- BaFe(SeO4)2 [P-1]: r2SCAN+U VBM offset between the two spin channels 1.36 eV, absolute difference between majority- and minority-spin CBM energies 0.14 eV